{"compound": "Nb2Se5", "space_group": "C2/m", "method": "PBEsol+DMFT", "electronic specific heat coefficient [mJ/(mol K²)]": 3.752}
{"compound": "Y2Pd9Sb", "space_group": "P4/mmm, #123", "method": "r2SCAN", "E_above_hull [meV/atom]": 12, "cohesive energy [eV atom⁻¹]": 4.69, "electronic density of states at the Fermi level N(EF) [per eV per atom]": 0.17, "unrenormalised electronic heat capacity coefficient [mJ/(mol K²)]": 4.9, "mass per unit volume [g/cm3]": 10.33, "formation energy E_f calculated with spin–orbit coupling (SOC) [eV atom⁻¹]": -0.713}